Computed values

crystal & symmetry & theory & remark & result \\
\hline
Ba₂CrRuO₆ & P6₃mc & r2SCAN & - & ρ 6.60 g/cc; cohesive energy 5.44 eV/atom \\
Zr₂Ti₂BiAs & I4mm & r2SCAN & - & ρ 7.88 g/cc \\
SrCdS₂ & R3̄m & r²SCAN+rVV10 & - & ρ 4.70 g/cc; energy relative to competing phases 62 meV atom⁻¹; cohesive energy 3.92 eV/atom \\
amorphous Si40Sr40B20 oxide & - & r²SCAN+rVV10 & a learned potential made the glass & mass density 3.350 g/cc; elastic modulus (E) 57.547 GPa; average cation CN 4.933; mean nearest-neighbour bond distance 2.123 angstrom; formation energy -3.074 eV/atom \\
BeCdSn₂P₄ & I4̄ & r2SCAN & - & ρ 4.45 g/cc; energy relative to competing phases 27 meV atom⁻¹; cohesive energy 3.32 eV/atom \\
Ba₂Ag₃AlGe₄ & P4̄m2 & r2SCAN & - & ρ 6.64 g/cc \\
amorphous Hf62Ti38 oxide & - & r²SCAN+rVV10 & a learned potential made the glass & mass density 7.41 g/cc \\
Au₂Ir₂Te₅ & C2/m & r²SCAN+rVV10 & - & ρ 10.92 g/cc; energy relative to competing phases 68 meV atom⁻¹; cohesive energy 4.11 eV/atom; electronic DOS g(E_F) 0.16 per eV per atom \\